With r²SCAN, we obtain for AuCu<sub>2</sub>Pd<sub>2</sub> (C2/m) an elastic stiffness C44 of 54.5 GPa, an elastic stiffness C55 of 37.5 GPa, an elastic stiffness C66 of 74.2 GPa, an elastic stiffness C15 of 30.4 GPa, an elastic stiffness C25 of -10.2 GPa and an elastic stiffness C35 of -16.1 GPa. With r²SCAN, we obtain for SrCaSn2 (Pmc21) an elastic stiffness C44 of 20.2 GPa, an elastic stiffness C55 of 31.8 GPa and an elastic stiffness C66 of 26.2 GPa. With r²SCAN, we obtain for Al<sub>6</sub>N<sub>30</sub>O<sub>2</sub>Si<sub>18</sub>Y (P1) an elastic stiffness C45 of -1.0 GPa, an elastic stiffness C46 of 13.5 GPa and an elastic stiffness C56 of 1.4 GPa. Calculations on GeHgS (Pmmn) with r²SCAN+rVV10 yield an elastic stiffness C44 of 1.3 GPa, an elastic stiffness C55 of 3.3 GPa and an elastic stiffness C66 of 16.4 GPa. Calculations on TiNb2Se2S4 (R3m) with r²SCAN+rVV10 yield an elastic stiffness C11 of 166 GPa, an elastic stiffness C12 of 59.8 GPa, an elastic stiffness C13 of 8.6 GPa, an elastic stiffness C33 of 46.0 GPa, an elastic stiffness C44 of 7.9 GPa and an elastic stiffness C14 of 1.0 GPa. Calculations on BiSb<sub>2</sub>Sc<sub>4</sub>Te (P2/m) with r²SCAN+rVV10 yield an elastic stiffness C11 of 124 GPa, an elastic stiffness C12 of 37.1 GPa, an elastic stiffness C13 of 49.8 GPa, an elastic stiffness C22 of 124 GPa, an elastic stiffness C23 of 50.6 GPa and an elastic stiffness C33 of 110 GPa. Calculations on Al<sub>4</sub>Co<sub>2</sub>Mn (R-3m) with r²SCAN yield an elastic stiffness C11 of 284 GPa, an elastic stiffness C12 of 102 GPa, an elastic stiffness C13 of 62.7 GPa, an elastic stiffness C33 of 282 GPa, an elastic stiffness C44 of 82.1 GPa and an elastic stiffness C14 of -9.0 GPa. With r²SCAN+rVV10, we obtain for BaIn<sub>2</sub>S<sub>2</sub>Te<sub>2</sub> (Cccm) an elastic stiffness C11 of 77.8 GPa, an elastic stiffness C12 of 16.7 GPa, an elastic stiffness C13 of 18.6 GPa, an elastic stiffness C22 of 44.7 GPa, an elastic stiffness C23 of 13.8 GPa and an elastic stiffness C33 of 46.7 GPa. Calculations on NiP<sub>4</sub>V<sub>3</sub> (Pm) with r²SCAN yield an elastic stiffness C44 of 90.7 GPa, an elastic stiffness C55 of 135 GPa, an elastic stiffness C66 of 140 GPa, an elastic stiffness C15 of -10.6 GPa, an elastic stiffness C25 of -6.5 GPa and an elastic stiffness C35 of 2.4 GPa. Calculations on Co<sub>5</sub>Fe<sub>2</sub> (P-1) with r²SCAN yield an elastic stiffness C11 of 401 GPa, an elastic stiffness C12 of 99.8 GPa, an elastic stiffness C13 of 104 GPa, an elastic stiffness C22 of 371 GPa, an elastic stiffness C23 of 130 GPa and an elastic stiffness C33 of 368 GPa. With r²SCAN, we obtain for Al<sub>7</sub>GaO<sub>12</sub> (R-3) an elastic stiffness C15 of 0.1 GPa. Calculations on C<sub>5</sub>H<sub>4</sub>N<sub>2</sub>O<sub>7</sub>U (P2<sub>1</sub>/c) with r²SCAN+rVV10 yield an elastic stiffness C46 of -13.1 GPa. With r²SCAN+rVV10, we obtain for As<sub>3</sub>La<sub>6</sub>SbTe<sub>2</sub> (C2/m) an elastic stiffness C11 of 150 GPa, an elastic stiffness C12 of 21.7 GPa, an elastic stiffness C13 of 26.8 GPa, an elastic stiffness C22 of 114 GPa, an elastic stiffness C23 of 62.7 GPa and an elastic stiffness C33 of 108 GPa. With r²SCAN, we obtain for Se<sub>2</sub>SnTa (P6<sub>3</sub>/mmc) an elastic stiffness C11 of 137 GPa, an elastic stiffness C12 of 41.8 GPa, an elastic stiffness C13 of 20.3 GPa, an elastic stiffness C33 of 166 GPa and an elastic stiffness C44 of 10.0 GPa. Calculations on Cu<sub>6</sub>GeIn (Pmm2) with r²SCAN yield an elastic stiffness C11 of 221 GPa, an elastic stiffness C12 of 107 GPa, an elastic stiffness C13 of 100 GPa, an elastic stiffness C22 of 167 GPa, an elastic stiffness C23 of 112 GPa and an elastic stiffness C33 of 186 GPa. Calculations on K<sub>6</sub>MgO<sub>4</sub> (P6<sub>3</sub>mc) with r²SCAN yield an elastic stiffness C11 of 63.5 GPa, an elastic stiffness C12 of 27.1 GPa, an elastic stiffness C13 of 25.3 GPa, an elastic stiffness C33 of 70.1 GPa and an elastic stiffness C44 of 21.9 GPa.